Computed values

formula & symmetry & theory & remark & surface energy γ [J m⁻²] \\
\hline
monoclinic Ag2TeI4(11-1) & C2/m & r²SCAN+rVV10 & perhaps lowered by a distortion & 0.1 \\